Computed values

| Formula | Symmetry | Functional | Result |
|---|---|---|---|
| hexagonal CeNiHg | P-62m, #189 | hybrid DFT (HSE06) | unit cell volume (Z = 3) 179.6 Å³ |
| orthorhombic gallium(II) chloride | Pnna, #52 | PET-MAD-S 1.6 (machine-learned potential) | unit cell volume (24 atoms) 666.8 Å³; volume per atom 27.78 Å³ |
| cubic CoNiAl | F-43m, #216 | DFT-LDA | unit cell volume (Z = 4) 154.4 Å³ |
| monoclinic Na3LiN12 | C2/m, #12 | DFT (PBEsol) | unit cell volume (32 atoms) 427.1 Å³ |
| rock-salt yttrium monoxide | - | DFT (r2SCAN) | unit cell volume (Z = 4) 110.3 Å³ |
| Nb3Ru5Cu4 | Pmmm | DFT (PBEsol) | unit cell volume 163.7 Å³; number of atoms in the cell 12; volume per atom 13.64 Å³ |
| orthorhombic VIr2Al8 | Immm, #71 | DFT (r2SCAN) | unit cell volume (Z = 2) 327.8 Å³ |
| tetragonal SrMg2CuGa | I4mm, #107 | DFT (r2SCAN) | unit cell volume (10 atoms) 231.4 Å³ |
| cubic VFeOsAl | F-43m, #216 | r2SCANh | unit cell volume 199.2 Å³; number of formula units Z 4 |
| cubic Be3HgTe4 | P-43m, #215 | DFT (PBEsol) | unit cell volume 199.1 Å³; number of formula units Z 1 |
| CoPt3SiGe3 | Pm | AM05 | unit cell volume (Z = 1) 120.1 Å³; volume per atom 15.01 Å³ |
| CaAgCuSi2 | I-4m2 | AM05 | unit cell volume 172.6 Å³; number of formula units Z 2 |
| triclinic C6H12Se2 | P-1, #2 | HSE06+D3 | unit cell volume 431.0 Å³; number of formula units Z 2 |
| monoclinic Ba6In4NOF25 | Pm, #6 | DFT (r2SCAN) | unit cell volume 542.8 Å³; number of formula units Z 1; volume per atom 14.67 Å³ |
| tetragonal Sr2TiSnO6 | P4/mmm, #123 | MACE-MPA-0 (machine-learned potential) | unit cell volume (10 atoms) 130.1 Å³ |
| tetragonal Pb2MnO4 | P-42_1c, #114 | HSE06+D3 | unit cell volume (Z = 8) 816.5 Å³ |
| orthorhombic BaYb4Si5 | Cmcm, #63 | r2SCAN+rVV10 | unit cell volume (40 atoms) 929.6 Å³ |
| orthorhombic La2TbTiO6 | Cmc2_1, #36 | r2SCAN+U | unit cell volume 613.6 Å³; number of atoms in the cell 40; volume per atom 15.34 Å³ |
| hexagonal CaAlBiO | P6_3mc, #186 | SOGGA11 | unit cell volume 189.2 Å³; number of formula units Z 2 |
| tetragonal YPt2Ga2 | I4/mmm, #139 | DFT (r2SCAN) | unit cell volume 185.8 Å³; number of formula units Z 2; volume per atom 18.58 Å³ |
| orthorhombic AGS | C222, #21 | DFT (r2SCAN) | unit cell volume 515.8 Å³; number of atoms in the cell 24 |
| MgBr2 | R-3m | rev-vdW-DF2 | unit cell volume (hexagonal axes, 9 atoms) 239.4 Å³ |
| cubic BaGe2Te5 | Fd-3m, #227 | r2SCAN+rVV10 | unit cell volume (128 atoms) 4797 Å³ |
| trigonal (NH4)6Sb4(SO4)3F12 | P3, #143 | r2SCAN+D4 | unit cell volume (183 atoms) 1839 Å³; volume per atom 10.05 Å³ |
| orthorhombic Rb2AgCrSe4 | Fddd, #70 | r2SCAN+rVV10 | unit cell volume (64 atoms) 1905 Å³ |
| trigonal KNaZn2As2 | P-3m1, #164 | DFT (r2SCAN) | unit cell volume 142.5 Å³; number of formula units Z 1 |
| rhombohedral GaAl2C | R-3m, #166 | MACE-MPA-0 (machine-learned potential) | unit cell volume (hexagonal axes, 12 atoms) 178.0 Å³; volume per atom 14.83 Å³ |
| tetragonal copper magnesium tin selenide | I-42m, #121 | PET-OMAD-S+D3(BJ) (machine-learned potential) | unit cell volume 364.1 Å³; number of atoms in the cell 16 |
| InSiTe3 | R-3 | rVV10 | unit cell volume (hexagonal axes, Z = 6) 966.5 Å³ |
| ZnSiO3 | C2/m | MACE-MPA-0+D3(BJ) (machine-learned potential) | unit cell volume (20 atoms) 214.2 Å³ |
| tetragonal nickel monoxide | P4_2/mmc, #131 | hybrid DFT (HSE06) | unit cell volume (Z = 2) 38.77 Å³ |
| monoclinic Sn3SeS2 | P2_1/m, #11 | vdW-DF-cx | unit cell volume 292.2 Å³; number of atoms in the cell 12; volume per atom 24.35 Å³ |